With r2SCAN, we obtain for neutral Va_S in CoPt₂S₄ (Imma) (site 8i at 0.24 0.25 0.02, S-rich) a defect formation energy of 2.14 eV.
Calculations on neutral Va_Sr in Sr₃Al₄O₉ (P-1) (site 2i at 0.31 0.21 0.46, Sr-rich) with r2SCAN yield a defect formation energy of 9.65 eV.
Calculations on neutral Va_As in pyrite-type palladium diarsenide (As-rich) with r2SCAN yield a defect formation energy of 2.14 eV.
With PBEsol, we obtain for a neutral Se vacancy (4-fold site) in CrRh2Se4 (P-1) (28-atom cell, from the pure elements) a defect formation energy of 2.20 eV.
With PBEsol, we obtain for neutral Cᵢ in ordered Ge₁.₅Si₃.₅C (P3m1) (36-atom cell, from the pure elements) (remark: doubtful: the cells may differ in a second way, such as a distortion that only some of them made, so their differences needn't come from the stated change) a defect formation energy of 1.17 eV.
With r2SCAN, we obtain for neutral Mgᵢ in Ba₂MgAu₄Ge₃ (P-4m2) (30-atom cell, from the pure elements) a defect formation energy of 0.99 eV.
Calculations on neutral Va_O in Ba₂CaOsO₆ (Fm-3m) (O-rich) with r2SCAN yield a defect formation energy of 3.55 eV.
Calculations on neutral Cᵢ in Au₂Cu₃Zn₃ (Pmmm) (32-atom cell, from the pure elements) with PBEsol yield a defect formation energy of 2.82 eV.
Calculations on neutral Va_V (site 1 of 8) in V₂IrCoSi₂ (Pm) (48-atom cell, from the pure elements) with r2SCAN yield a defect formation energy of 4.40 eV.
Calculations on neutral Cᵢ in Zr₂NbPt₉ (P4/mmm) (24-atom cell, from the pure elements) with PBEsol yield a defect formation energy of 2.43 eV.
Calculations on a neutral Bi vacancy in Bi12GeO20 (I23) (Bi-rich) with r2SCAN yield a defect formation energy of 5.51 eV.
Calculations on a neutral La vacancy (8-fold site) in Mg3La4Zn (P4/mmm) (32-atom cell, from the pure elements) with HSE06 (remark: doubtful: it includes the strain energy of another functional's geometry) yield a defect formation energy of 1.86 eV.